Simulation summary

According to optB86b-vdW, Rb2PdS3 (space group C2/c) has a magnetic moment of 0.00 μB/formula unit.
At the r2SCAN meta-GGA level, Ni2In3 (space group P-3m1, trigonal) shows a magnetic moment of 0.00 μB/formula unit.
According to r2SCAN+rVV10, PtIn2Cl6 (space group Fm-3m, cubic) has a magnetic moment of 0.00 μB/formula unit.
At the DFT (PBE) level, Hf3FePd2Ga3 (space group P-6, hexagonal) shows a magnetic moment of 0.20 μB/formula unit.
According to HSE06 hybrid DFT, TbTe (space group Fm-3m, cubic) (remark: other calculations of this phase find no net moment) has a magnetic moment of 6.20 μB/formula unit.
At the r2SCAN meta-GGA level, CsCaAlF6 (space group F-43m, cubic) shows a magnetic moment of 0.00 μB/formula unit.
At the r2SCAN+rVV10 level, B9C2N9 (space group R3m, rhombohedral) shows a magnetic moment of 0.00 μB/formula unit.
According to HSEsol, NaLiTe (space group P-62m, hexagonal) has a magnetic moment of 0.00 μB/formula unit.
At the SCAN level, TiTaRuCo (space group P4mm) (remark: another spin order may be lower) shows a magnetic moment of 1.78 μB/formula unit.
According to DFT-LDA, Nb4CrN5 (space group R-3m, rhombohedral) (remark: another spin order may be lower) has a magnetic moment of 1.54 μB/formula unit.
According to TM, CoInAgCu2 (space group Cmcm) (remark: another spin order may be lower) has a magnetic moment of 1.70 μB/formula unit.
According to r2SCAN meta-GGA, BaZnSnSe4 (space group P4/nbm, tetragonal) has a magnetic moment of 0.00 μB/formula unit.
At the r2SCAN+U level, TlFeCr2O8 (space group C2/m, monoclinic) shows a magnetic moment of 0.00 μB/formula unit.
According to r2SCAN meta-GGA, MgBeSc2O5 (space group Pbam, orthorhombic) has a magnetic moment of 0.00 μB/formula unit.
At the r2SCAN meta-GGA level, Co4PtIn5 (space group P4/mmm) shows a magnetic moment of 0.00 μB/formula unit.
At the r2SCAN+SOC level, ZrFe2Ga (space group Fm-3m, cubic) shows a magnetic moment of 4.69 μB/formula unit.